LaMgPd4 (F-43m, #216); r2SCAN; electric field gradient (EFG) V_zz at lanthanum nuclei 0.00 ×10²¹ V/m²; electric field gradient (EFG) V_zz at magnesium nuclei 0.00 ×10²¹ V/m²; electric field gradient (EFG) V_zz at palladium nuclei -8.64 ×10²¹ V/m²; asymmetry parameter η of the Pd EFG tensor 0.00; absolute value of eQV_zz/h at the palladium nucleus 138 MHz; highest nuclear quadrupole resonance frequency of palladium 41.4 MHz
CdZn2S3 (Cc); r2SCAN; electric field gradient (EFG) V_zz at cadmium nuclei 1.41 ×10²¹ V/m²; asymmetry parameter η of the Cd EFG tensor 0.51
Sc5Nb (Cmmm, #65); r2SCAN; electric field gradient (EFG) V_zz at niobium nuclei -0.48 ×10²¹ V/m²; asymmetry parameter η of the Nb EFG tensor 0.22; absolute value of eQV_zz/h at the niobium nucleus 3.71 MHz; highest nuclear quadrupole resonance frequency of niobium 0.617 MHz
FeRh3Ga4 (P4/mmm, #123); r2SCAN; electric field gradient (EFG) V_zz at iron nuclei 2.14 ×10²¹ V/m²; asymmetry parameter η of the Fe EFG tensor 0.39
MnRuSi (Pnma, #62); r2SCAN; electric field gradient (EFG) V_zz at manganese nuclei -0.69 ×10²¹ V/m²; asymmetry parameter η of the Mn EFG tensor 0.86; absolute value of eQV_zz/h at the manganese nucleus 5.51 MHz; highest nuclear quadrupole resonance frequency of manganese 1.49 MHz; electric field gradient (EFG) V_zz at ruthenium nuclei 2.88 ×10²¹ V/m²; asymmetry parameter η of the Ru EFG tensor 0.71
La2Cu3Ge (Fmmm, #69); r2SCAN; electric field gradient (EFG) V_zz at germanium nuclei -1.94 ×10²¹ V/m²; asymmetry parameter η of the Ge EFG tensor 0.18; absolute value of eQV_zz/h at the germanium nucleus 9.18 MHz; highest nuclear quadrupole resonance frequency of germanium 1.53 MHz
La3NiRh8 (R-3m, #166); r2SCAN; electric field gradient (EFG) V_zz at nickel nuclei -2.32 ×10²¹ V/m²; asymmetry parameter η of the Ni EFG tensor 0.09; absolute value of eQV_zz/h at the nickel nucleus 9.07 MHz; highest nuclear quadrupole resonance frequency of nickel 4.54 MHz
Rb3AcBi2S6 (C2/m, #12); r2SCAN+rVV10; electric field gradient (EFG) V_zz at bismuth nuclei -0.42 ×10²¹ V/m²; asymmetry parameter η of the Bi EFG tensor 0.07; absolute value of eQV_zz/h at the bismuth nucleus 4.24 MHz; highest nuclear quadrupole resonance frequency of bismuth 0.706 MHz; electric field gradient (EFG) V_zz at actinium nuclei 17.3 ×10²¹ V/m²; asymmetry parameter η of the Ac EFG tensor 0.01
SrFeAuP (P4/nmm, #129); r2SCAN; electric field gradient (EFG) V_zz at strontium nuclei -6.08 ×10²¹ V/m²; asymmetry parameter η of the Sr EFG tensor 0.02; absolute value of eQV_zz/h at the strontium nucleus 44.9 MHz; highest nuclear quadrupole resonance frequency of strontium 7.48 MHz; electric field gradient (EFG) V_zz at iron nuclei 0.82 ×10²¹ V/m²; asymmetry parameter η of the Fe EFG tensor 0.07
SrLaCuGaO5 (Cm); r2SCAN+U; electric field gradient (EFG) V_zz at strontium nuclei -4.40 ×10²¹ V/m²; asymmetry parameter η of the Sr EFG tensor 0.67; absolute value of eQV_zz/h at the strontium nucleus 32.5 MHz; highest nuclear quadrupole resonance frequency of strontium 5.21 MHz; electric field gradient (EFG) V_zz at lanthanum nuclei -11.1 ×10²¹ V/m²; asymmetry parameter η of the La EFG tensor 0.32
FrScPo2 (P63/mmc, #194); r2SCAN+rVV10; electric field gradient (EFG) V_zz at polonium nuclei -3.14 ×10²¹ V/m²; asymmetry parameter η of the Po EFG tensor 0.00
TaMn3Pt12 (P4/mmm); r2SCAN; electric field gradient (EFG) V_zz at tantalum nuclei -2.57 ×10²¹ V/m²; asymmetry parameter η of the Ta EFG tensor 0.00; absolute value of eQV_zz/h at the tantalum nucleus 197 MHz; highest nuclear quadrupole resonance frequency of tantalum 42.2 MHz